Calculated properties

| Crystal | Space group | Case | Method | Result |
|---|---|---|---|---|
| Y4ScTe5 | I4/m | - | r²SCAN+rVV10 | ε2 at 3 eV excluding the intraband (Drude) term 3.0; ε2 at 5 eV excluding the intraband (Drude) term 8.9 |
| intermetallic TiMo₇ | R3̄m | - | DFT-r2SCAN | Vzz(Ti) 0.92 ×10²¹ V/m²; asymmetry parameter of the electric field gradient at Ti 0.00; size of the Ti NMR quadrupolar coupling CQ 5.52 MHz; Ti NQR frequency ν_NQR (highest line) 1.18 MHz |
| intermetallic Ba₃Sr₂InAl₅ | P6̄m2 | - | DFT-r2SCAN | net magnetic moment μ 0.00 μB/atom |
| Pt2Ge | P31m | Nb substituting for Pt (11-fold site), 1 in 18 | BEEF-vdW | electronic density of states near the Fermi level (within about 0.4 eV) 0.342 states/eV per atom |
| intermetallic Mg₅Pt₆Sn | Cmmm | - | DFT-r2SCAN | plasma frequency ωp 6.22 eV; rms band velocity at the Fermi level 10.6 ×10⁵ m/s; bulk resistivity × electron mean free path 14.3 ×10⁻¹⁶ Ω m²; minimum plasma frequency 5.01 eV; maximum plasma energy ħω_p 7.79 eV; resistivity × MFP along the best axis 8.99 ×10⁻¹⁶ Ω m² |
| Ca₂Ag₂Si (calcium silver silicide) | Immm | - | DFT-r2SCAN | hyperbolic window width 0.00 eV; average imaginary part of the interband relative permittivity (800–2500 nm) 23 |
| CsCmS₄ | P4/nbm | - | r²SCAN+rVV10 | density-of-states mass of conduction electrons 2.7 mₑ; conduction-band effective DOS at 300 K 1.1e+20 per cm³; energy separation to the next conduction band of the same spin 0.20 eV; hole eff. mass 0.66 mₑ; m*_DOS,h 1.5 mₑ; hole effective density of states (Nv) at 300 K 4.6e+19 per cm³ |
| C₁₂H₁₂N₂O₈S | P1̄ | - | r²SCAN+rVV10 | density-of-states mass of conduction electrons 7.0 mₑ; conduction-band effective DOS at 300 K 4.7e+20 per cm³; splitting between the lowest and second-lowest conduction bands 0.11 eV; m*_DOS,h 17 mₑ; hole effective density of states (Nv) at 300 K 1.7e+21 per cm³; valence-band separation Ev1 − Ev2 0.07 eV |
| Na₂MnCr₂Se₆ (sodium manganese chromium selenide) | C2/m | - | DFT-r2SCAN | μ_0M_s 0.43 T |
| nickel metaphosphate (NiP₂O₆) | C2/c | temp. 600 K | r²SCAN+U | median speed of heat-carrying phonons along the highest-κ direction 3.1 km s⁻¹; median τ of heat-carrying phonons along the κ_max direction 0.89 ps |
| TiMoN | I41md | -1% uniaxial strain along [110] | PET-OMat-S (machine-learned potential) | cell volume per atom 12.4 Å³/atom |
| InGa₂AlAs₄ (indium gallium aluminum arsenide) | I4̄ | - | vdW-DF-cx | E_form -0.33 eV per atom |